Crystal; Space group; Theory; Result
Gd5Pt3 intermetallic; P63/mcm; r2SCAN; "cell volume 397.8 Å³; number of formula units Z 2"
lead tin niobium oxide Pb2SnNbO6; R3m; HSE06; "conventional cell volume (hexagonal axes) 441.1 Å³; number of atoms in the cell 30"
Nb3V intermetallic; Cmcm; PET-OMat-S (machine-learned potential); "volume of the conventional unit cell 275.0 Å³; number of atoms in the cell 16"
tantalum vanadium silicide TaV2Si6; C222; vdW-DF; "cell volume V 252.6 Å³; number of formula units Z 2"
potassium rhenium oxide K5ReO6; C2/m; r2SCAN; "volume of the unit cell 396.5 Å³; number of formula units Z 2; volume per atom 16.52 Å³"
Hf2NbNiSi4; Pm; PBEsol; "unit-cell volume 123.6 Å³; number of atoms in the cell 8"
Cu2MgSiO4; C2/m; MACE-MPA-0+D3(BJ) (machine-learned potential); "unit-cell volume 164.0 Å³; number of atoms in the cell 16"
hafnium titanium nitride Hf3TiN4; Cmmm; r2SCAN; "unit cell volume 177.2 Å³; number of formula units Z 2; volume per atom 11.07 Å³"
Ge2Sb2S5; P-3m1; r²SCAN+rVV10; "volume of the conventional unit cell 199.3 Å³; number of formula units Z 1"
Ga3Al3AsP5; Cm; PBEsol; "unit-cell volume (24 atoms) 496.4 Å³; volume per atom 20.68 Å³"
actinium potassium selenide AcKSe2; R-3m; PBEsol; "unit cell volume (hexagonal axes) 401.8 Å³; number of atoms in the cell 12"
lutetium sulfide Lu2S; P4/nmm; PBEsol; "unit cell volume 134.6 Å³; number of formula units Z 2"